{"formula": "Sr2SeS", "sg": "R-3m, #166", "case": "conduction-band electrons", "xc": "HSE06+SOC", "S (900 K, doping 1e+18 cm⁻³) [μV K⁻¹]": -633, "S (900 K, doping 1e+19 cm⁻³) [μV K⁻¹]": -435, "S (900 K, doping 1e+20 cm⁻³) [μV K⁻¹]": -242, "S (900 K, doping 1e+21 cm⁻³) [μV K⁻¹]": -87}
{"formula": "η-Ta2N3", "sg": "Pnma, #62", "case": "conduction-band electrons", "xc": "HSE06+SOC", "S (900 K, doping 1e+18 cm⁻³) [μV K⁻¹]": 16, "S (900 K, doping 1e+19 cm⁻³) [μV K⁻¹]": 16, "S (900 K, doping 1e+20 cm⁻³) [μV K⁻¹]": 17, "S (900 K, doping 1e+21 cm⁻³) [μV K⁻¹]": 20}
{"formula": "Mg4Te3S", "sg": "Pmn21, #31", "case": "conduction-band electrons", "xc": "HSE06+SOC", "S (900 K, doping 1e+18 cm⁻³) [μV K⁻¹]": -444, "S (900 K, doping 1e+19 cm⁻³) [μV K⁻¹]": -252, "S (900 K, doping 1e+20 cm⁻³) [μV K⁻¹]": -108}
{"formula": "Ru2HfSi", "sg": "Fm-3m, #225", "case": "valence-band holes", "xc": "HSE06+SOC", "S (900 K, doping 1e+18 cm⁻³) [μV K⁻¹]": 356, "S (900 K, doping 1e+19 cm⁻³) [μV K⁻¹]": 314, "S (900 K, doping 1e+20 cm⁻³) [μV K⁻¹]": 147}
{"formula": "MgZn2As2", "sg": "P-3m1, #164", "case": "valence-band holes", "xc": "r2SCAN+SOC", "remark": "The undoped crystal's own electrons and holes change the coefficient by 10 μV/K or more up to 10¹⁹ per cm³ at 600 K and up to 10²⁰ at 900 K, and the second set's often at heavier doping and lower temperature too. Those values, of which some even have their sign reversed, hang on the gap, and on giving electrons and holes the same relaxation time. r2SCAN usually makes a gap too narrow. HSE06 gives these bands a gap of 0.58 eV", "S (900 K, doping 1e+18 cm⁻³) [μV K⁻¹]": -208, "S (900 K, doping 1e+19 cm⁻³) [μV K⁻¹]": -21, "S (900 K, doping 1e+20 cm⁻³) [μV K⁻¹]": 248, "S (900 K, doping 1e+21 cm⁻³) [μV K⁻¹]": 113}
{"formula": "tricalcium tungstate", "sg": "C2/m, #12", "case": "valence-band holes", "xc": "r2SCAN+SOC", "remark": "The holes are so heavy that they may hop rather than move in bands, which the calculation assumes", "S (900 K, doping 1e+18 cm⁻³) [μV K⁻¹]": 895, "S (900 K, doping 1e+19 cm⁻³) [μV K⁻¹]": 696, "S (900 K, doping 1e+20 cm⁻³) [μV K⁻¹]": 498, "S (900 K, doping 1e+21 cm⁻³) [μV K⁻¹]": 300}
{"formula": "Zn2GaAsO6", "sg": "C2/c, #15", "case": "valence-band holes", "xc": "HSE06+SOC", "S (900 K, doping 1e+18 cm⁻³) [μV K⁻¹]": 878, "S (900 K, doping 1e+19 cm⁻³) [μV K⁻¹]": 680, "S (900 K, doping 1e+20 cm⁻³) [μV K⁻¹]": 481, "S (900 K, doping 1e+21 cm⁻³) [μV K⁻¹]": 284}
{"formula": "LaAs2P3", "sg": "P21/m, #11", "case": "valence-band holes", "xc": "r2SCAN+SOC", "remark": "The undoped crystal's own electrons and holes change the coefficient by 10 μV/K or more up to 10²⁰ per cm³ at 300 K, up to 10²⁰ at 600 K and up to 10²⁰ at 900 K, and the second set's often at heavier doping and lower temperature too. Those values, of which some even have their sign reversed, hang on the overlap, and on giving electrons and holes the same relaxation time. r2SCAN can close a real gap. HSE06 gives these bands a gap of 0.09 eV", "S (900 K, doping 1e+20 cm⁻³) [μV K⁻¹]": 35, "S (900 K, doping 1e+21 cm⁻³) [μV K⁻¹]": 74}